{"compound": "Ba2Bi5Sn4", "space_group": "C2/m, #12", "method": "r²SCAN+rVV10", "resistivity times mean free path along worst axis [×10⁻¹⁶ Ω m²]": 35.2}
{"compound": "fcc Al(110)/triclinic Te3SeO8(001) interface", "method": "r²SCAN+rVV10", "shortest distance across [Å]": 1.78, "interface dipole [eV]": 0.69}